Crystal; Symmetry; Theory; N(EF) with SOC [per eV per atom]
Ti₃IrTe₈; No. 166; r²SCAN+rVV10; 0.42
La₂ScIr₄Ga₃; No. 115; r²SCAN; 0.55